First-principles data

LaZrF7 (P21); r2SCAN; rms displacement u_rms of La along [100] at T = 298 K: 0.085 angstrom; RMS atomic displacement (La, b axis, 298 K): 0.087 angstrom; u_rms,∥c(La, 298 K): 0.083 angstrom; rms displacement u_rms of Zr along [100] at T = 298 K: 0.084 angstrom; RMS atomic displacement (Zr, b axis, 298 K): 0.088 angstrom; u_rms,∥c(Zr, 298 K): 0.082 angstrom
TlBaAsS4 (P21/m); r2SCAN+rVV10; rms displacement u_rms of As along [100] at T = 298 K: 0.127 angstrom; RMS atomic displacement (As, b axis, 298 K): 0.113 angstrom; u_rms,∥c(As, 298 K): 0.131 angstrom; rms displacement u_rms of S along [100] at T = 298 K: 0.149 angstrom; RMS atomic displacement (S, b axis, 298 K): 0.143 angstrom; u_rms,∥c(S, 298 K): 0.145 angstrom
Ca2PdF6 (Cmce); r2SCAN; rms displacement u_rms of Ca along [100] at T = 298 K: 0.085 angstrom; RMS atomic displacement (Ca, b axis, 298 K): 0.083 angstrom; u_rms,∥c(Ca, 298 K): 0.083 angstrom; rms displacement u_rms of Pd along [100] at T = 298 K: 0.069 angstrom; RMS atomic displacement (Pd, b axis, 298 K): 0.082 angstrom; u_rms,∥c(Pd, 298 K): 0.082 angstrom
SnFe2MgO6 (R3); r2SCAN+U; u_rms,∥c(Mg, 298 K): 0.074 angstrom; Mg RMS displacement ⊥ c at 298 K: 0.069 angstrom; u_rms,∥c(Fe, 298 K): 0.066 angstrom; Fe RMS displacement ⊥ c at 298 K: 0.062 angstrom; u_rms,∥c(Sn, 298 K): 0.059 angstrom; Sn RMS displacement ⊥ c at 298 K: 0.056 angstrom
Ga2Y4O9 (P2_1/c); r2SCAN; rms displacement u_rms of O along [100] at T = 298 K: 0.083 angstrom; RMS atomic displacement (O, b axis, 298 K): 0.082 angstrom; u_rms,∥c(O, 298 K): 0.090 angstrom
RuCuTeO6 (C2/c); r2SCAN; rms displacement u_rms of Cu along [100] at T = 298 K: 0.108 angstrom; RMS atomic displacement (Cu, b axis, 298 K): 0.080 angstrom; u_rms,∥c(Cu, 298 K): 0.112 angstrom; rms displacement u_rms of Ru along [100] at T = 298 K: 0.065 angstrom; RMS atomic displacement (Ru, b axis, 298 K): 0.069 angstrom; u_rms,∥c(Ru, 298 K): 0.075 angstrom
Fe4NiCuO8 (C2/m); r2SCAN+U; rms displacement u_rms of Cu along [100] at T = 298 K: 0.070 angstrom; RMS atomic displacement (Cu, b axis, 298 K): 0.065 angstrom; u_rms,∥c(Cu, 298 K): 0.065 angstrom; rms displacement u_rms of Ni along [100] at T = 298 K: 0.069 angstrom; RMS atomic displacement (Ni, b axis, 298 K): 0.067 angstrom; u_rms,∥c(Ni, 298 K): 0.063 angstrom
BiLaO4 (P2_1/c); r2SCAN; rms displacement u_rms of O along [100] at T = 298 K: 0.097 angstrom; RMS atomic displacement (O, b axis, 298 K): 0.090 angstrom; u_rms,∥c(O, 298 K): 0.093 angstrom
perovskite GaYO3; r2SCAN; rms displacement u_rms of Y along [100] at T = 298 K: 0.062 angstrom; RMS atomic displacement (Y, b axis, 298 K): 0.068 angstrom; u_rms,∥c(Y, 298 K): 0.067 angstrom; rms displacement u_rms of Ga along [100] at T = 298 K: 0.061 angstrom; RMS atomic displacement (Ga, b axis, 298 K): 0.058 angstrom; u_rms,∥c(Ga, 298 K): 0.060 angstrom
Y3CuSiS7 (P63); r2SCAN; u_rms,∥c(Y, 298 K): 0.092 angstrom; Y RMS displacement ⊥ c at 298 K: 0.084 angstrom; u_rms,∥c(Cu, 298 K): 0.131 angstrom; Cu RMS displacement ⊥ c at 298 K: 0.088 angstrom; u_rms,∥c(Si, 298 K): 0.072 angstrom; Si RMS displacement ⊥ c at 298 K: 0.082 angstrom
Ni4TbSi (Cmmm); r2SCAN; rms displacement u_rms of Tb along [100] at T = 298 K: 0.069 angstrom; RMS atomic displacement (Tb, b axis, 298 K): 0.073 angstrom; u_rms,∥c(Tb, 298 K): 0.083 angstrom; rms displacement u_rms of Ni along [100] at T = 298 K: 0.077 angstrom; RMS atomic displacement (Ni, b axis, 298 K): 0.077 angstrom; u_rms,∥c(Ni, 298 K): 0.065 angstrom
AlFeSm3S7 (P6_3); r2SCAN; u_rms,∥c(Sm, 298 K): 0.095 angstrom; Sm RMS displacement ⊥ c at 298 K: 0.092 angstrom; u_rms,∥c(Fe, 298 K): 0.096 angstrom; Fe RMS displacement ⊥ c at 298 K: 0.114 angstrom; u_rms,∥c(Al, 298 K): 0.079 angstrom; Al RMS displacement ⊥ c at 298 K: 0.094 angstrom
monocalcium aluminate (P2_1/m); r2SCAN; rms displacement u_rms of Ca along [100] at T = 298 K: 0.075 angstrom; RMS atomic displacement (Ca, b axis, 298 K): 0.071 angstrom; u_rms,∥c(Ca, 298 K): 0.063 angstrom; rms displacement u_rms of Al along [100] at T = 298 K: 0.053 angstrom; RMS atomic displacement (Al, b axis, 298 K): 0.058 angstrom; u_rms,∥c(Al, 298 K): 0.058 angstrom
CrLiCl4 (Imma); r2SCAN+U; rms displacement u_rms of Li along [100] at T = 298 K: 0.163 angstrom; RMS atomic displacement (Li, b axis, 298 K): 0.163 angstrom; u_rms,∥c(Li, 298 K): 0.168 angstrom; rms displacement u_rms of Cr along [100] at T = 298 K: 0.092 angstrom; RMS atomic displacement (Cr, b axis, 298 K): 0.117 angstrom; u_rms,∥c(Cr, 298 K): 0.115 angstrom
Hf3Mn2S8 (C2/m); r2SCAN; rms displacement u_rms of Mn along [100] at T = 298 K: 0.108 angstrom; RMS atomic displacement (Mn, b axis, 298 K): 0.108 angstrom; u_rms,∥c(Mn, 298 K): 0.111 angstrom; rms displacement u_rms of Hf along [100] at T = 298 K: 0.100 angstrom; RMS atomic displacement (Hf, b axis, 298 K): 0.095 angstrom; u_rms,∥c(Hf, 298 K): 0.088 angstrom
ThCr2Si2-type Co2ScSi2; r2SCAN; u_rms,∥c(Sc, 298 K): 0.082 angstrom; Sc RMS displacement ⊥ c at 298 K: 0.073 angstrom; u_rms,∥c(Co, 298 K): 0.066 angstrom; Co RMS displacement ⊥ c at 298 K: 0.056 angstrom; u_rms,∥c(Si, 298 K): 0.062 angstrom; Si RMS displacement ⊥ c at 298 K: 0.064 angstrom
Pb2SeO4F2 (C2/c); r2SCAN; rms displacement u_rms of O along [100] at T = 298 K: 0.138 angstrom; RMS atomic displacement (O, b axis, 298 K): 0.137 angstrom; u_rms,∥c(O, 298 K): 0.133 angstrom; rms displacement u_rms of F along [100] at T = 298 K: 0.152 angstrom; RMS atomic displacement (F, b axis, 298 K): 0.146 angstrom; u_rms,∥c(F, 298 K): 0.129 angstrom
In4As3P (Pmm2); r2SCAN+rVV10; rms displacement u_rms of In along [100] at T = 298 K: 0.110 angstrom; RMS atomic displacement (In, b axis, 298 K): 0.110 angstrom; u_rms,∥c(In, 298 K): 0.111 angstrom; rms displacement u_rms of As along [100] at T = 298 K: 0.102 angstrom; RMS atomic displacement (As, b axis, 298 K): 0.102 angstrom; u_rms,∥c(As, 298 K): 0.103 angstrom
VCsOF3 (Pbam); r2SCAN+U; rms displacement u_rms of Cs along [100] at T = 298 K: 0.159 angstrom; RMS atomic displacement (Cs, b axis, 298 K): 0.152 angstrom; u_rms,∥c(Cs, 298 K): 0.120 angstrom; rms displacement u_rms of V along [100] at T = 298 K: 0.100 angstrom; RMS atomic displacement (V, b axis, 298 K): 0.115 angstrom; u_rms,∥c(V, 298 K): 0.078 angstrom
monoclinic europium(II) iodide; r2SCAN+rVV10; rms displacement u_rms of Eu along [100] at T = 298 K: 0.146 angstrom; RMS atomic displacement (Eu, b axis, 298 K): 0.125 angstrom; u_rms,∥c(Eu, 298 K): 0.141 angstrom; rms displacement u_rms of I along [100] at T = 298 K: 0.154 angstrom; RMS atomic displacement (I, b axis, 298 K): 0.144 angstrom; u_rms,∥c(I, 298 K): 0.151 angstrom
Al8ZrC7 (R-3m); r2SCAN; u_rms,∥c(Zr, 298 K): 0.070 angstrom; Zr RMS displacement ⊥ c at 298 K: 0.059 angstrom; u_rms,∥c(Al, 298 K): 0.061 angstrom; Al RMS displacement ⊥ c at 298 K: 0.066 angstrom; u_rms,∥c(C, 298 K): 0.062 angstrom; C RMS displacement ⊥ c at 298 K: 0.063 angstrom
BaAl(BO3)F2 (P-62c); r2SCAN; u_rms,∥c(Ba, 298 K): 0.086 angstrom; Ba RMS displacement ⊥ c at 298 K: 0.089 angstrom; u_rms,∥c(Al, 298 K): 0.085 angstrom; Al RMS displacement ⊥ c at 298 K: 0.071 angstrom; u_rms,∥c(B, 298 K): 0.091 angstrom; B RMS displacement ⊥ c at 298 K: 0.070 angstrom
Mn6ZrGe6 (P6/mmm); r2SCAN; u_rms,∥c(Zr, 298 K): 0.067 angstrom; Zr RMS displacement ⊥ c at 298 K: 0.068 angstrom; u_rms,∥c(Mn, 298 K): 0.064 angstrom; Mn RMS displacement ⊥ c at 298 K: 0.061 angstrom; u_rms,∥c(Ge, 298 K): 0.060 angstrom; Ge RMS displacement ⊥ c at 298 K: 0.075 angstrom
Zn2Sr2As3 (C2/m); r2SCAN; rms displacement u_rms of As along [100] at T = 298 K: 0.090 angstrom; RMS atomic displacement (As, b axis, 298 K): 0.091 angstrom; u_rms,∥c(As, 298 K): 0.087 angstrom
Ga4CaO7 (C2/c); r2SCAN; rms displacement u_rms of Ca along [100] at T = 298 K: 0.097 angstrom; RMS atomic displacement (Ca, b axis, 298 K): 0.089 angstrom; u_rms,∥c(Ca, 298 K): 0.085 angstrom; rms displacement u_rms of Ga along [100] at T = 298 K: 0.084 angstrom; RMS atomic displacement (Ga, b axis, 298 K): 0.078 angstrom; u_rms,∥c(Ga, 298 K): 0.076 angstrom
ZnMgLa2S5 (Cmc2_1); r2SCAN; rms displacement u_rms of Zn along [100] at T = 298 K: 0.090 angstrom; RMS atomic displacement (Zn, b axis, 298 K): 0.122 angstrom; u_rms,∥c(Zn, 298 K): 0.095 angstrom; rms displacement u_rms of S along [100] at T = 298 K: 0.086 angstrom; RMS atomic displacement (S, b axis, 298 K): 0.089 angstrom; u_rms,∥c(S, 298 K): 0.090 angstrom
Sc3FeC4 (Immm); r2SCAN; rms displacement u_rms of C along [100] at T = 298 K: 0.070 angstrom; RMS atomic displacement (C, b axis, 298 K): 0.060 angstrom; u_rms,∥c(C, 298 K): 0.065 angstrom
ScFe2BiO6 (R3); r2SCAN+U; u_rms,∥c(Bi, 298 K): 0.076 angstrom; Bi RMS displacement ⊥ c at 298 K: 0.078 angstrom; u_rms,∥c(Fe, 298 K): 0.072 angstrom; Fe RMS displacement ⊥ c at 298 K: 0.068 angstrom; u_rms,∥c(Sc, 298 K): 0.073 angstrom; Sc RMS displacement ⊥ c at 298 K: 0.068 angstrom
Dy2HfS5 (Pnma); r2SCAN; rms displacement u_rms of Dy along [100] at T = 298 K: 0.083 angstrom; RMS atomic displacement (Dy, b axis, 298 K): 0.075 angstrom; u_rms,∥c(Dy, 298 K): 0.079 angstrom; rms displacement u_rms of Hf along [100] at T = 298 K: 0.074 angstrom; RMS atomic displacement (Hf, b axis, 298 K): 0.070 angstrom; u_rms,∥c(Hf, 298 K): 0.070 angstrom
BaCl2·2H2O (P2_1/c); r2SCAN; rms displacement u_rms of H along [100] at T = 298 K: 0.211 angstrom; RMS atomic displacement (H, b axis, 298 K): 0.191 angstrom; u_rms,∥c(H, 298 K): 0.212 angstrom; rms displacement u_rms of Cl along [100] at T = 298 K: 0.151 angstrom; RMS atomic displacement (Cl, b axis, 298 K): 0.141 angstrom; u_rms,∥c(Cl, 298 K): 0.144 angstrom
La2GaN3 (C2/c); r2SCAN; rms displacement u_rms of N along [100] at T = 298 K: 0.096 angstrom; RMS atomic displacement (N, b axis, 298 K): 0.089 angstrom; u_rms,∥c(N, 298 K): 0.082 angstrom
L10 NiCo (P4/mmm); r2SCAN; u_rms,∥c(Co, 298 K): 0.059 angstrom; Co RMS displacement ⊥ c at 298 K: 0.068 angstrom; u_rms,∥c(Ni, 298 K): 0.067 angstrom; Ni RMS displacement ⊥ c at 298 K: 0.066 angstrom